{"compound": "BCN", "space_group": "Imm2", "method": "DFT-r2SCAN", "conventional cell volume (60 atoms) [Å³]": 349.2, "volume per atom [Å³]": 5.820}
{"compound": "Ge3N4", "space_group": "#220", "method": "DFT-r2SCAN", "unit cell volume (Z = 4) [Å³]": 316.5, "volume per atom [Å³]": 11.30}
{"compound": "HfSiC2", "space_group": "#186", "method": "PET-OMat-S+D3(BJ) (machine-learned potential)", "unit-cell volume [Å³]": 104.5, "number of atoms in the cell": 8, "volume per atom [Å³]": 13.06}
{"compound": "In2O3", "space_group": "#194", "method": "SevenNet-0 (machine-learned potential)", "cell volume V [Å³]": 139.6, "number of formula units Z": 2}
{"compound": "InGaSe2", "space_group": "P-6m2", "method": "r²SCAN+D3(BJ)", "volume of the conventional unit cell [Å³]": 214.4, "number of formula units Z": 2}
{"compound": "Mg6ZrSc7", "space_group": "#38", "method": "DFT-r2SCAN", "cell volume [Å³]": 662.2, "number of atoms in the cell": 28}
{"compound": "MoGe", "space_group": "P213", "method": "AM05", "unit cell volume (Z = 4) [Å³]": 120.1, "volume per atom [Å³]": 15.01}
{"compound": "Mn3Si4", "space_group": "#139", "method": "DFT-PBEsol", "conventional cell volume (Z = 2) [Å³]": 151.9, "volume per atom [Å³]": 10.85}
{"compound": "Ca3MgO12", "space_group": "#5", "method": "DFT-HSE06", "unit cell volume [Å³]": 367.7, "number of atoms in the cell": 32}
{"compound": "Ta2PdTe4", "space_group": "#164", "method": "r²SCAN+rVV10", "volume of the unit cell [Å³]": 170.4, "number of atoms in the cell": 7, "volume per atom [Å³]": 24.34}
{"compound": "BeHg3Te4", "space_group": "#121", "method": "DFT-HSE06", "cell volume V [Å³]": 503.2, "number of atoms in the cell": 16, "volume per atom [Å³]": 31.45}
{"compound": "ordered Ta0.5Nb0.5Mo", "space_group": "#216", "method": "DFT-r2SCAN", "conventional cell volume [Å³]": 266.2, "number of atoms in the cell": 16, "volume per atom [Å³]": 16.64}
{"compound": "Cs3H2(SH)", "space_group": "#25", "method": "r²SCAN+rVV10", "volume of the conventional unit cell [Å³]": 198.4, "number of formula units Z": 1}
{"compound": "Nb3CoNi2Si3", "space_group": "#156", "method": "DFT-r2SCAN", "volume of the unit cell (Z = 1) [Å³]": 134.6, "volume per atom [Å³]": 14.95}
{"compound": "InAuZrTe3", "space_group": "#11", "method": "DFT-PBEsol", "volume of the unit cell (Z = 2) [Å³]": 330.8}
{"compound": "RbNbO3", "space_group": "#160", "method": "DFT-r2SCAN", "conventional cell volume (hexagonal axes) [Å³]": 205.8, "number of atoms in the cell": 15}